According to r2SCAN+U, Na3CoIn3O8 in R-3m has an average Bader volume of Na of 8.1 Å3, an average Bader volume of Co of 7.1 Å3, an average Bader volume of In of 12.1 Å3 and an average Bader volume of O of 14.8 Å3.
According to r2SCAN+SOC, Heusler Ru2MnSi in Fm-3m has a Ru orbital moment for magnetization along [1 −1 0] of -0.005 μ_B and a Mn orbital moment for magnetization along [1 −1 0] of 0.027 μ_B.
According to DFT (r2SCAN), Mg2PdIn in P4/mmm, no. 123 has a TCR at 300 K of 0.35 % per K, an electrical resistivity at 77 K of 1.2 μΩ cm, a 300 K resistivity of a 8 nm line along the most conductive of the three axes of 15 μΩ cm, a 300 K current-weighted mean free path of conduction electrons of 21 nm, a Drude momentum relaxation time at 300 K of 16 fs and an electron thermal conductivity k_e at 300 K (WF law) of 120 W/(m K).
According to r2SCAN+SOC, Ca6Si2NH in P21/c has a SOC-induced valence-band spin splitting of 0.00 meV, a valence-band linear Rashba/Dresselhaus spin-splitting coefficient of 0.00 eV Å, a spin splitting of the conduction band of 0.00 meV and a CB spin-splitting coefficient α of 0.00 eV Å.